Calculated properties

CoPdAu2In (space group P3m1) by r²SCAN+rVV10 → N(E) within ~0.4 eV of EF 0.464 states/eV per atom, maximum spin magnetic moment on a single atom 2.140 Bohr magnetons
Rb5Hg19 (space group I4/m), Al substituting for Hg (4-fold site), 1 in 19 by v2-sregTM → N(E) within ~0.4 eV of EF 0.405 states/eV per atom
Ni5B3 (space group Fmmm), Fe_Ni (15-fold site), 1 in 20 by r2SCAN meta-GGA → N(E) within ~0.4 eV of EF 0.478 states/eV per atom, spin polarisation near the Fermi level -3.98 %, net spin magnetic moment per cell 1.678 Bohr magnetons, maximum spin magnetic moment on a single atom 2.001 Bohr magnetons
Zn2GaMg (space group C2/m) by r²SCAN+D4 → N(E) within ~0.4 eV of EF 0.300 states/eV per atom
Hf2ZrInC (space group P4/mmm) by HSEsol → N(E) within ~0.4 eV of EF 0.414 states/eV per atom
Sr3Ru2Se7 (space group I4/mmm) by TPSS → N(E) within ~0.4 eV of EF 0.717 states/eV per atom
Fe2Co7Pt3 (space group Cm), -2% biaxial strain in the (001) plane by r2SCAN meta-GGA → N(E) within ~0.4 eV of EF 0.805 states/eV per atom, spin polarisation near the Fermi level -65.69 %, maximum spin magnetic moment on a single atom 2.980 Bohr magnetons
BaPt4In (space group F-43m), Cs_Ba, 1 in 4 by HSE06 hybrid DFT → N(E) within ~0.4 eV of EF 0.295 states/eV per atom
Co2AlSi (space group Fm-3m), spins ferromagnetic by OFR2 → N(E) within ~0.4 eV of EF 0.317 states/eV per atom, spin polarisation near the Fermi level 52.11 %, maximum spin magnetic moment on a single atom 0.642 Bohr magnetons
Hf3ZrO (space group Pm-3m), N_O, 25% N by BEEF-vdW → N(E) within ~0.4 eV of EF 0.767 states/eV per atom
LaTaFeSn2 (space group Cmmm), 2 + 2 superlattice by r2SCAN meta-GGA → N(E) within ~0.4 eV of EF 0.559 states/eV per atom, spin polarisation near the Fermi level -3.68 %, maximum spin magnetic moment on a single atom 2.975 Bohr magnetons
In4Co4BiSb3 (space group P-43m), -1% uniaxial strain along [110] by rVV10 → N(E) within ~0.4 eV of EF 0.757 states/eV per atom